DFT results

Y2NiPt3In2 (P3m1) by r2SCAN meta-GGA -> reflectance (450 nm) 43 %, reflectance (550 nm) 50 %, reflectance (633 nm) 60 %, reflectance (650 nm) 61 %
Ti6Al2As (P-62m) by PET-OMAD-S (machine-learned potential) -> volume 16 Å³/atom
Lu2WO6 (P2/c), Zr on Lu's site, site 4g at 0.3 0.32 0.92 by r²SCAN with HSE06 band edges (remark: further charges may be stable) -> zero phonon line (hole capture at charge 0) 3.74 eV, relaxation energy (hole capture at charge 0) 0.83 eV, mean phonon energy (hole capture at charge 0) 78 meV, lower bound on the Huang Rhys factor (hole capture at charge 0) 10.7, classical barrier to nonradiative capture (hole capture at charge 0) 2.53 eV, emission peak if radiative (hole capture at charge 0) 2.90 eV
orthorhombic K2NaGaAs2 (Ibam) by r²SCAN+rVV10 -> highest phonon frequency 235 cm-1, highest longitudinal phonon frequency at gamma 233 cm-1, mean phonon frequency 135 cm-1, Debye temperature of the mean phonon frequency 260 K, widest phonon gap 0 cm-1, zero point energy 25.2 meV/atom
orthorhombic Sr10Si10O (Immm) by r2SCAN meta-GGA -> superconducting gap 1.6 meV, gap spread 83 %, London penetration depth 180 nm, coherence length 19 nm, Sommerfeld coefficient with phonon enhancement 31 mJ/(K² mol of formula units), states of both spins at Fermi level 0.28 per eV per atom
monoclinic CoTaTe2 (P2_1/c) by r²SCAN+rVV10 -> states at the Fermi level 0.21 per eV per atom
hexagonal trilithium nitride (P6/mmm), electrons by r²SCAN + spin-orbit coupling -> highest power factor over relaxation time (300 K) 10 ×10¹⁰ W/(m K² s), highest power factor over relaxation time (600 K) 31 ×10¹⁰ W/(m K² s), highest power factor over relaxation time (900 K) 56 ×10¹⁰ W/(m K² s)
cubic Sn6SiO8 (F-43m) by r2SCAN meta-GGA -> shear modulus 22 GPa, Young's modulus 56 GPa
orthorhombic MgCrVO4 (Imma) by r²SCAN+U -> largest atomic moment 2.44 μB, magnetisation 0.16 T, lead of parallel spins over the best other order -33 meV per magnetic atom
AgMg2AlS4 (I-42m) by r2SCAN meta-GGA -> electron Frohlich coupling 0.685, electron polaron binding 34 meV, electron polaron mass 0.30 m_e, hole Frohlich coupling 1.92, hole polaron binding 98 meV, hole polaron mass 2.9 m_e
monoclinic Ba3Au4Zn2 (C2/m) by r2SCAN meta-GGA -> width of hyperbolic range 0.00 eV, mean interband ε2 from 800 to 2500 nm 21
tetragonal NaCaYCdF8 (I-4m2) by r²SCAN shifted to the HSE06 gap -> refractive index at long wavelengths 1.49, electronic permittivity 2.22, refractive index at 589 nm 1.50, birefringence at long wavelengths 0.004, birefringence at 589 nm 0.004, Abbe number 91
In3Se4, neutral In vacancy (V_In) (6-fold site) in a sheet, calculated in a cell of 28 atoms by rev-vdW-DF2 -> density of states within about 0.4 eV of the Fermi level 0.127 states/eV per atom
tetragonal BaPtZnSn2 (P4/nmm) by r2SCAN meta-GGA -> field gradient Vzz (Ba) 6.59 ×10²¹ V/m², field gradient's asymmetry (Ba) 0.00, quadrupole coupling size (Ba) 37.6 MHz, highest NQR line (Ba) 18.8 MHz, field gradient Vzz (Zn) -3.26 ×10²¹ V/m², field gradient's asymmetry (Zn) 0.00
rhombohedral ZnAl4 (R-3m) by r2SCAN meta-GGA -> volume 16 Å³/atom
glassy hafnium yttrium titanium oxide (Hf0.44Y0.35Ti0.21O1.825) by r²SCAN+rVV10 (remark: a learned potential made the glass) -> harmonic heat capacity (500 K) 0.425 J/(g K), harmonic heat capacity (600 K) 0.439 J/(g K)